DFT results

| compound | space group | system | functional | result |
|---|---|---|---|---|
| Ni$_{3}$Ir$_{2}$ (0001) | R$\bar{3}$m | outermost layer Ir, subsurface Ni and Ir and, on the other side, outermost layer Ni, subsurface Ni | r2SCAN | mean surface energy 2.10 J/m²; mean tensile surface stress averaged over directions 3.1 N/m |
| Sr3MoO6 | P21/c | (001) surface, ending in O over O and SrMo and, on the other side, ending in O over 2 Sr | r2SCAN | mean surface energy 0.85 J/m²; filled surface states above valence top 0.47 eV; mean tensile surface stress averaged over directions 0.5 N/m |
| VPd$_{6}$In (001) | P4/mmm | outermost layer PdIn, subsurface 2 Pd and, on the other side, outermost layer 2 Pd, subsurface VPd | r2SCAN | mean surface energy 1.41 J/m²; mean tensile surface stress averaged over directions 1.6 N/m |
| SrLaGa$_{4}$ (10$\bar{1}$0) | P6/mmm | outermost layer SrLa, subsurface 2 Ga and, on the other side, outermost layer 2 Ga, subsurface 2 Ga | r2SCAN | mean surface energy 1.24 J/m²; mean tensile surface stress averaged over directions 0.5 N/m |
| MgCd$_{3}$Te$_{4}$ (110) | I$\bar{4}$2m | outermost layer Cd$_{2}$Te$_{2}$, subsurface MgCdTe$_{2}$ and, on the other side, outermost layer MgCdTe$_{2}$, subsurface Cd$_{2}$Te$_{2}$ | r2SCAN+rVV10 | mean surface energy 0.40 J/m²; mean tensile surface stress averaged over directions 0.2 N/m |
| Ca$_{2}$ZrSi$_{4}$O$_{12}$ (001) | P2$_{1}$/m | outermost layer 2 O, subsurface 2 Zr and, on the other side, outermost layer O, subsurface 2 O | r2SCAN | mean surface energy 1.47 J/m²; filled surface states above valence top 0.70 eV; empty surface states below conduction bottom 0.51 eV; mean tensile surface stress averaged over directions 0.7 N/m |
| Y$_{3}$InO (111) | Pm$\bar{3}$m | outermost layer Y$_{3}$In, subsurface O and, on the other side, outermost layer O, subsurface Y$_{3}$In | r2SCAN | mean surface energy 1.05 J/m²; mean tensile surface stress averaged over directions 0.3 N/m |
| bismuth platinate pyrochlore (111) | - | outermost layer 3 O, subsurface O and, on the other side, outermost layer 3 O, subsurface BiPt$_{3}$ | r2SCAN | mean surface energy 1.12 J/m²; mean tensile surface stress averaged over directions 3.4 N/m |
| LaMg$_{4}$Pd (101) | Pmma | outermost layer Mg, subsurface La and, on the other side, outermost layer La, subsurface Mg | r2SCAN | mean surface energy 0.92 J/m²; mean tensile surface stress averaged over directions 0.5 N/m |
| La$_{2}$Au$_{5}$Al$_{8}$Si$_{2}$ (001) | Cmmm | outermost layer Au$_{3}$Al$_{4}$Si$_{2}$, subsurface La$_{2}$Au$_{2}$Al$_{4}$ and, on the other side, outermost layer La$_{2}$Au$_{2}$Al$_{4}$, subsurface Au$_{3}$Al$_{4}$Si$_{2}$ | r2SCAN | mean surface energy 1.40 J/m²; mean tensile surface stress averaged over directions 1.0 N/m |
| Ti5FeSb2 | I4/mcm | (110) surface, ending in Ti2Sb2 over 2 Ti and, on the other side, ending in 2 Ti over Sb | r2SCAN | mean surface energy 1.37 J/m²; mean tensile surface stress averaged over directions 0.6 N/m |
| AuO (001) | C2/c | outermost layer O, subsurface 2 Au | r2SCAN | mean surface energy 0.96 J/m²; mean tensile surface stress averaged over directions 0.9 N/m |
| Nb$_{2}$MoRh (100) | P4/mmm | outermost layer 2 Nb, subsurface MoRh and, on the other side, outermost layer MoRh, subsurface 2 Nb | r2SCAN | mean surface energy 2.85 J/m²; mean tensile surface stress averaged over directions 1.9 N/m |
| Ti$_{2}$Pt$_{2}$GaSb (101) | I$\bar{4}$2d | outermost layer Pt, subsurface TiSb, Pt and TiGa and, on the other side, outermost layer TiSb, subsurface Pt and TiGa | r2SCAN | mean surface energy 1.83 J/m²; filled surface states above valence top 0.23 eV; empty surface states below conduction bottom 0.45 eV; mean tensile surface stress averaged over directions 2.0 N/m |
| In$_{4}$Sb$_{3}$Se (001) | I$\bar{4}$2m | outermost layer a half layer of In, subsurface SbSe and, on the other side, outermost layer a half layer of In, subsurface 2 Sb | r2SCAN+rVV10 | mean surface energy 0.51 J/m²; mean tensile surface stress averaged over directions 1.1 N/m |
| V$_{2}$CuAl (10$\bar{1}$) | P2$_{1}$/m | outermost layer Al, subsurface Cu and, on the other side, outermost layer V, subsurface V | r2SCAN | mean surface energy 2.32 J/m²; mean tensile surface stress averaged over directions 2.2 N/m |